* monoclinic InSbSe3 (space group Cm): r²SCAN+D3(BJ) cell volume V (10 atoms) 262.6 Å³
* AgSnF3 (space group P1): PBEsol cell volume V (Z = 1) 77.57 Å³, volume per atom 15.51 Å³
* monoclinic CaCdCl4 (space group C2/m): SevenNet-0+D3(BJ) (machine-learned potential) cell volume V (12 atoms) 311.4 Å³, volume per atom 25.95 Å³
* tetragonal Sc2Ga (space group I4/mmm): optPBE-vdW cell volume V (Z = 2) 125.8 Å³, volume per atom 20.97 Å³
* Rb5TlS4 (space group Pmmn): r²SCAN+rVV10 cell volume V 760.6 Å³, number of atoms in the cell 20
* Cs2Au3Zn3 (space group R-3m): r²SCAN cell volume V (hexagonal axes) 697.9 Å³, number of atoms in the cell 24
* trigonal Ba2SrCaTa2O9 (space group P-3m1): r²SCAN cell volume V (Z = 1) 216.9 Å³
* orthorhombic CaZnSi (space group Cmcm): HSE06 cell volume V 256.5 Å³, number of atoms in the cell 12
* h-BN-type ZnO (space group P63/mmc): r²SCAN+rVV10 cell volume V 44.84 Å³, number of formula units Z 2
* B19 VPt (space group Pmma): PBEsol cell volume V 55.13 Å³, number of atoms in the cell 4
* rhombohedral BaSnS3 (space group R-3c): r²SCAN cell volume V (hexagonal axes) 761.9 Å³, number of formula units Z 6
* In9Sn2Bi (space group P4/mmm): r²SCAN cell volume V (Z = 1) 327.0 Å³
* TaAl (space group P63/mmc): MS-B86bl cell volume V 68.13 Å³, number of atoms in the cell 4, volume per atom 17.03 Å³
* WC-type HfN: r²SCAN cell volume V 23.64 Å³, number of atoms in the cell 2
* fcc Au: SevenNet-l3i5 (machine-learned potential) cell volume V (4 atoms) 72.52 Å³, volume per atom 18.13 Å³
* D88 Zr5Si3: vdW-DF2 cell volume V 325.0 Å³, number of atoms in the cell 16
* MgCd2SeTe2 (space group P3m1): r²SCAN cell volume V 193.5 Å³, number of atoms in the cell 6, volume per atom 32.25 Å³
* cubic Mo3Ni (space group Pm-3n): PET-OMat-S (machine-learned potential) cell volume V (Z = 2) 116.1 Å³
* orthorhombic CsPbBr3 (space group Pnma): MACE-MPA-0 (machine-learned potential) cell volume V (20 atoms) 816.3 Å³
* orthorhombic RbMgScO3 (space group Cmcm): r²SCAN cell volume V (24 atoms) 337.4 Å³
* tetragonal Sr2BeSi2O7 (space group P-42_1m): r²SCAN cell volume V 300.2 Å³, number of formula units Z 2
* RhCoNi2 (space group C2/m): PBE cell volume V (8 atoms) 95.24 Å³
* orthorhombic C6H2Br2N2O (space group P2_12_12_1): rVV10 cell volume V 716.9 Å³, number of atoms in the cell 52
* hexagonal Be (space group P6_3/mmc): MACE-MPA-0 (machine-learned potential) cell volume V (2 atoms) 15.52 Å³
* cubic Ge4Te3S (space group Pm-3m): PBE cell volume V 205.0 Å³, number of formula units Z 1
* trigonal Cd3HgZn2S6 (space group P3m1): Stillinger-Weber (force field) cell volume V (12 atoms) 276.5 Å³
* tetragonal Sr2HfSnO6 (space group P4/mmm): r²SCAN+rVV10 cell volume V (Z = 1) 135.7 Å³, volume per atom 13.57 Å³
* orthorhombic TiCu2 (space group Cmcm): r²SCAN cell volume V 156.7 Å³, number of formula units Z 4
* AgAu5Cd2 (space group I4/mmm): PET-MAD-S 1.6 (machine-learned potential) cell volume V (Z = 2) 290.2 Å³
* orthorhombic CsAgBr2 (space group Cmcm): r²SCAN+rVV10 cell volume V (Z = 4) 528.6 Å³, volume per atom 33.04 Å³
* orthorhombic Sc5Rh2Ga5 (space group Immm): r²SCAN cell volume V 431.5 Å³, number of atoms in the cell 24, volume per atom 17.98 Å³
* tetragonal La2RhPdB2N2 (space group P-4m2): PBEsol (remark: doubtful: it relaxed to a cell whose proportions differ from the given one's by over 8%) cell volume V 110.7 Å³, number of formula units Z 1